Within r2SCAN, V3SnC [Pm-3m] is found to have a density of 6.86 g/cm³, an energy relative to competing phases of 105 meV per atom, a crystal binding energy relative to isolated atoms of 5.27 eV/atom and a density of states at the Fermi level of 0.75 per eV per atom.